First-principles data

r²SCAN run on delafossite CuRhO2 [R-3m] finished: volume of the unit cell (hexagonal axes) = 140.4 Å³, number of formula units Z = 3
r²SCAN run on CaNbO4 [P-1] finished: volume of the unit cell (12 atoms) = 169.3 Å³